DFT results

single-layer PtSe2 contacted by Mg (0001) by r²SCAN+rVV10 (remark: the sheet didn't stay whole) -> W_ad (unrelaxed) 1.376 J/m², equilibrium interlayer distance d_eq 2.228 angstrom, WF of the contact 3.742 eV, sheet-induced vacuum level shift 1.257 eV
YV2Fe5Co5 [Imm2, no. 44] by r²SCAN -> volume per atom 12.9 A^3/atom